First-principles data

Compound & Space group & Method & Remark & Result \\
\hline
LaMgGa3 & I-4m2 & r2SCAN & - & total spin moment 0.00 μB per formula unit \\
Ag3TiF9 & Cc & r2SCAN & - & magnetic moment 0.00 μB per formula unit \\
half-Heusler NiMnSb & - & AM05 & - & net magnetic moment 4.00 μB/formula unit \\
LiAlSeBr2 & C222 & r2SCAN & - & magnetic moment 0.00 μB per formula unit \\
YC & Pna21 & r2SCAN+rVV10 & the magnetic order is undecided & total spin moment per formula unit 0.0 μB \\
Hf3S4 & Pm-3m & r2SCAN & - & magnetic moment 0.00 μB per formula unit \\
tetraphosphorus nonaoxide & R3m & r2SCAN+D4 & - & total magnetic moment 0.00 μB/formula unit \\
La2RuIrC4 & Pc & r2SCAN & - & total spin moment 0.00 μB per formula unit \\
FeB-type MnB & Pnma & r2SCAN & - & net magnetic moment 2.09 μB per formula unit \\
CoPd7Se8 & P-4 & r2SCAN & - & magnetic moment 0.00 μB/formula unit \\
ZnIn2P2Te & P-3m1 & r2SCAN+rVV10 & - & magnetic moment 0.00 μB per formula unit \\
CaPt3Ge & P4mm & r2SCAN+rVV10 & - & total magnetic moment per formula unit 0.00 μB \\
FeTiSnO6 & P-31c & r2SCAN+U+rVV10 & - & magnetic moment 1.00 μB/formula unit \\
Sc3Zr & Pm-3m & r2SCAN & the magnetic order is undecided & magnetic moment 0.00 μB/formula unit \\
Au5Zn & Cmmm & r2SCAN & - & total spin moment 0.00 μB/formula unit \\
Zn2SiO4-III & Pnma & r2SCAN & - & magnetic moment 0.00 μB/formula unit \\
orthorhombic indium vanadate & - & r2SCAN+U & - & total magnetic moment 0.00 μB/formula unit \\
ditantalum boride & Cmcm & PBE & - & magnetic moment 0.00 μB/formula unit \\
Mn7Ga3Al2 & P4/mmm & r2SCAN & - & net magnetic moment 0.00 μB per formula unit \\
La3AgGa & Cmcm & r2SCAN & - & net moment 1.56 μB/formula unit \\
Ba2YVO6 & Amm2 & r2SCAN & - & total magnetic moment 0.00 μB/formula unit \\
Ag3ScSb2S6 & P-31c & r2SCAN+rVV10 & - & total magnetic moment 0.00 μB per formula unit \\
Ta4CrB3 & I4/mcm & r2SCAN & - & magnetic moment per formula unit 0.00 μB \\
ScMnGe2 & Pbam & r2SCAN & - & total spin moment 0.00 μB per formula unit \\
Ir2CoPdSi2 & P3m1 & r2SCAN & another spin order may be lower & total spin moment per formula unit 1.06 μB \\
Ti3Cu2Si3 & Cmcm & PBE & - & magnetic moment per formula unit 0.00 μB \\
palladium diselenide & C2/c & r2SCANh & - & magnetic moment 0.00 μB/formula unit \\
CsAg3Re4O16 & C2 & r2SCAN & - & magnetic moment 0.00 μB/formula unit \\
VPd5 & Amm2 & r2SCAN & - & magnetic moment per formula unit 0.00 μB \\
K2PbF6 & P31c & r2SCAN & - & net magnetic moment 0.00 μB/formula unit \\
LuCuGe & P63mc & r2SCAN & - & magnetic moment 0.00 μB/formula unit \\
Mn2FeAl & Fm-3m & r2SCAN+SOC & not the ground state & net moment 7.71 μB/formula unit \\